Task: estimate the DFT-PBEsol result for KNaPH in P3m1, #156.
Answer: unit cell volume 89.26 Å³ and number of atoms in the cell 4

Q: What does DFT (r2SCAN) give for AlIn5SbAs5 in Pm, #6?
A: The conventional cell volume is 342.9 Å³ and the number of formula units Z is 1.

Task: estimate the DFT (r2SCAN) result for MnCoIr6 in P4/mmm, #123.
Answer: unit-cell volume (8 atoms) 109.9 Å³

Task: estimate the DFT (r2SCAN) result for ScIn3N4 in Pm-3m, #221.
Answer: unit-cell volume 99.26 Å³ and number of formula units Z 1

Q: What does DFT (r2SCAN) give for Co3PtAl4 in Im-3m (remark: doubtful)?
A: The unit-cell volume is 196.5 Å³ and the number of atoms in the cell is 16.

Q: What does DFT (LDA) give for SrLaCu4Si4 in Cmmm, #65?
A: The volume of the unit cell (Z = 2) is 324.6 Å³.

Task: estimate the DFT-PBEsol result for GaIn2As3 in P3m1.
Answer: volume of the unit cell (Z = 2) 317.1 Å³ and volume per atom 26.43 Å³

Task: estimate the DFT (r2SCAN) result for Sr6NiGa in Amm2, #38.
Answer: unit-cell volume 687.7 Å³ and number of formula units Z 2